First-principles data

Crystal; Space group; System; Functional; Result
C₄H₁₆In₂N₂S₇Sb₂; C2/c; 121Sb nuclear gamma resonance (NGR) spectrum; r²SCAN+rVV10; "chemical isomer shift of antimony with respect to InSb -3.78 mm/s; Mössbauer quadrupole coupling of antimony 11.43 mm/s; EFG V_zz (Sb) -26.1 ×10²¹ V/m²; Sb-site field-gradient asymmetry parameter 0.04"
PbCrSbO₆; P3̄1c; 121Sb nuclear gamma resonance (NGR) spectrum; r2SCAN; "chemical isomer shift of antimony with respect to InSb 7.75 mm/s; Mössbauer quadrupole coupling of antimony -1.89 mm/s; EFG V_zz (Sb) 4.32 ×10²¹ V/m²; Sb-site field-gradient asymmetry parameter 0.02"
Zr₅PdSb₃ (zirconium palladium antimonide); P6₃/mcm; 121Sb nuclear gamma resonance (NGR) spectrum; r2SCAN; "chemical isomer shift of antimony with respect to InSb 1.91 mm/s; Mössbauer quadrupole coupling of antimony -1.50 mm/s; EFG V_zz (Sb) 3.42 ×10²¹ V/m²; Sb-site field-gradient asymmetry parameter 0.31"
Cs₂AgSbBr₆ double perovskite; -; 121Sb nuclear gamma resonance (NGR) spectrum; r²SCAN+rVV10; "chemical isomer shift of antimony with respect to InSb -9.22 mm/s; Mössbauer quadrupole coupling of antimony 0.00 mm/s"
In4Sb2S9; P-3c1; 121Sb Mössbauer spectrum; r2SCAN; "chemical isomer shift of antimony with respect to InSb -8.98 mm/s; Mössbauer quadrupole coupling of antimony -0.25 mm/s; EFG V_zz (Sb) 0.57 ×10²¹ V/m²; Sb-site field-gradient asymmetry parameter 0.00"
TbPdSb (terbium palladium antimonide); P6₃/mmc; 121Sb nuclear gamma resonance (NGR) spectrum; r2SCAN; "chemical isomer shift of antimony with respect to InSb 2.39 mm/s; Mössbauer quadrupole coupling of antimony 3.15 mm/s; EFG V_zz (Sb) -7.18 ×10²¹ V/m²; Sb-site field-gradient asymmetry parameter 0.00"
tetradymite-type Sb2Te2Se; R-3m; 121Sb Mössbauer spectrum; r²SCAN+rVV10; chemical isomer shift of antimony with respect to InSb -6.54 mm/s
Rb₂CaYbSb₂ (rubidium calcium ytterbium antimonide); P4̄m2; 121Sb nuclear gamma resonance (NGR) spectrum; r²SCAN+rVV10; "chemical isomer shift of antimony with respect to InSb 1.35 mm/s; Mössbauer quadrupole coupling of antimony -1.92 mm/s; EFG V_zz (Sb) 4.38 ×10²¹ V/m²; Sb-site field-gradient asymmetry parameter 0.05"
SbP₂O₆F; C2/c; 121Sb nuclear gamma resonance (NGR) spectrum; r2SCAN; "chemical isomer shift of antimony with respect to InSb -8.25 mm/s; Mössbauer quadrupole coupling of antimony 10.89 mm/s; EFG V_zz (Sb) -24.8 ×10²¹ V/m²; Sb-site field-gradient asymmetry parameter 0.39"
Ra₂LuSbO₆; Fm3̄m; 121Sb nuclear gamma resonance (NGR) spectrum; r2SCAN; "chemical isomer shift of antimony with respect to InSb 8.12 mm/s; Mössbauer quadrupole coupling of antimony 0.00 mm/s"
Mn₄SbSe₈; R3̄m; 121Sb nuclear gamma resonance (NGR) spectrum; r2SCAN; "chemical isomer shift of antimony with respect to InSb -6.55 mm/s; Mössbauer quadrupole coupling of antimony 0.35 mm/s; EFG V_zz (Sb) -0.81 ×10²¹ V/m²; Sb-site field-gradient asymmetry parameter 0.00"
CaIn2Sb; P4/mmm; 121Sb Mössbauer spectrum; r²SCAN+rVV10; "chemical isomer shift of antimony with respect to InSb -1.20 mm/s; Mössbauer quadrupole coupling of antimony -11.14 mm/s; EFG V_zz (Sb) 25.4 ×10²¹ V/m²; Sb-site field-gradient asymmetry parameter 0.00"
BaSr₂Sb₂ (barium strontium antimonide); P3̄m1; 121Sb nuclear gamma resonance (NGR) spectrum; r²SCAN+rVV10; "chemical isomer shift of antimony with respect to InSb 1.33 mm/s; Mössbauer quadrupole coupling of antimony -0.86 mm/s; EFG V_zz (Sb) 1.95 ×10²¹ V/m²; Sb-site field-gradient asymmetry parameter 0.00"
CaSbF₅; Pbcm; 121Sb nuclear gamma resonance (NGR) spectrum; r2SCAN; "chemical isomer shift of antimony with respect to InSb -7.16 mm/s; Mössbauer quadrupole coupling of antimony 14.52 mm/s; EFG V_zz (Sb) -33.1 ×10²¹ V/m²; Sb-site field-gradient asymmetry parameter 0.28"